Computed values

Y₃PdZn₈ (space group R3m) by r2SCAN → optical dielectric constant (real part, 633 nm) -6.2, imaginary part of the dielectric constant at a wavelength of 633 nm 19
LaMg₃Zn (space group P2₁/m) by r2SCAN → optical dielectric constant (real part, 633 nm) -13, imaginary part of the dielectric constant at a wavelength of 633 nm 21
Sc₂Ni₄AlSi₃ (space group P4̄m2) by r2SCAN → optical dielectric constant (real part, 633 nm) -0.43, imaginary part of the dielectric constant at a wavelength of 633 nm 11
Mg₂CrTiN₄ (space group P2/m) by r2SCAN → optical dielectric constant (real part, 633 nm) 8.9, imaginary part of the dielectric constant at a wavelength of 633 nm 2.3
La₄SiN₂ (space group Cmcm) by r2SCAN → optical dielectric constant (real part, 633 nm) 1.5, imaginary part of the dielectric constant at a wavelength of 633 nm 11
ErTiGe (space group P4/nmm) by r2SCAN → optical dielectric constant (real part, 633 nm) 11, imaginary part of the dielectric constant at a wavelength of 633 nm 17
Sr₄Cu₂Au₅ (space group P2/m) by r2SCAN → optical dielectric constant (real part, 633 nm) -4.3, imaginary part of the dielectric constant at a wavelength of 633 nm 12
Ba₂Ag₂In (space group P4/mbm) by r2SCAN → optical dielectric constant (real part, 633 nm) -6.1, imaginary part of the dielectric constant at a wavelength of 633 nm 11
BaTeSe2 (space group C222) by r2SCAN+rVV10 → optical dielectric constant (real part, 633 nm) -0.25, imaginary part of the dielectric constant at a wavelength of 633 nm 7.5
Y₂Pd₅Ga (space group I4mm) by r2SCAN → optical dielectric constant (real part, 633 nm) -2.1, imaginary part of the dielectric constant at a wavelength of 633 nm 21
GdPdSn (space group Pnma) by r2SCAN → optical dielectric constant (real part, 633 nm) 0.55, imaginary part of the dielectric constant at a wavelength of 633 nm 14
YRuBN (space group P4/nmm) by r2SCAN → optical dielectric constant (real part, 633 nm) 0.53, imaginary part of the dielectric constant at a wavelength of 633 nm 9.1
TiNbGaN (space group P6̄m2) by r2SCAN → optical dielectric constant (real part, 633 nm) 9.9, imaginary part of the dielectric constant at a wavelength of 633 nm 19
LaAuAl₄ (space group Cmcm) by r2SCAN → optical dielectric constant (real part, 633 nm) -4.1, imaginary part of the dielectric constant at a wavelength of 633 nm 27
HfNb2C2 (space group Immm) by r2SCAN → optical dielectric constant (real part, 633 nm) 4.9, imaginary part of the dielectric constant at a wavelength of 633 nm 17
CaCu₅In (space group R3̄m) by r2SCAN → optical dielectric constant (real part, 633 nm) -14, imaginary part of the dielectric constant at a wavelength of 633 nm 11